Simulation summary

[DFT (r2SCAN)] Sc5Si3 on SiGe(110): interfacial energy σ = 0.54 J/m²
[DFT-PBEsol] CuInSb [P4/nmm]: ν_VRH = 0.394, aggregate compressional wave velocity V_P = 3.542 km/s, polycrystalline shear wave velocity = 1.481 km/s, elastic Debye temperature θ_D = 178.8 K